1. hexagonal Zr3Cu4Ga2 [P-62m, hexagonal]: PET-MAD-S 1.6 (machine-learned potential) unit cell volume 143.4 Å³, number of formula units Z 1
2. Zn4OS3 [P-43m]: DFT-r2SCAN unit cell volume (8 atoms) 138.8 Å³